Formula  Space group  Method  Remark  Result
VTaP2  Imm2  DFT (r2SCAN)  -  unit cell volume 116.2 Å³; number of formula units Z 2
Au3Lu3Sb4  I-43d  DFT (r2SCAN)  -  unit cell volume 939.2 Å³; number of formula units Z 4; volume per atom 23.48 Å³
PbMg5SeTe5  P3m1  DFT (PBE)  -  unit cell volume (Z = 1) 420.4 Å³; volume per atom 35.03 Å³
ScTiIr2  Cmmm  rev-vdW-DF2  -  unit cell volume 125.2 Å³; number of formula units Z 2
InNb2  P2_1/m  hybrid DFT (HSE06)  -  unit cell volume 113.3 Å³; number of atoms in the cell 6
Pb2SnSSe2  P-3m1  MS1  -  unit cell volume 166.6 Å³; number of atoms in the cell 6
Zn2Cd3S3Te2  R3m  PET-OMat-S (machine-learned potential)  -  unit cell volume (hexagonal axes) 825.0 Å³; number of formula units Z 3
C6H12Bi2O8  P-1  MACE-MPA-0+D3(BJ) (machine-learned potential)  doubtful: it relaxed to a cell whose proportions differ from the given one's by over 8%  unit cell volume 336.2 Å³; number of atoms in the cell 28; volume per atom 12.01 Å³
Sn3AuSe2  I4/mmm  r2SCAN+rVV10  -  unit cell volume 296.4 Å³; number of atoms in the cell 12; volume per atom 24.70 Å³
Si3GeO8  P1  rigid-ion Morse (force field)  doubtful  unit cell volume 219.2 Å³; number of formula units Z 1; volume per atom 18.27 Å³
BaMo3Te3  P63/m  r2SCAN+D3(BJ)  -  unit cell volume 361.3 Å³; number of atoms in the cell 14
Cd2SnSiO6  R3  PET-OMat-S (machine-learned potential)  -  unit cell volume (hexagonal axes, 30 atoms) 364.1 Å³
TaPO5  C2/m  DFT (PBEsol)  -  unit cell volume (Z = 4) 359.7 Å³; volume per atom 12.85 Å³
Nb2CN  P4/mmm  DFT (r2SCAN)  -  unit cell volume 43.95 Å³; number of formula units Z 1
In4ZrY3  P4/mmm  DFT (r2SCAN)  -  unit cell volume 203.0 Å³; number of formula units Z 1; volume per atom 25.38 Å³
BiAg3O4  Fmm2  MACE-MPA-0 (machine-learned potential)  -  unit cell volume (32 atoms) 572.2 Å³; volume per atom 17.88 Å³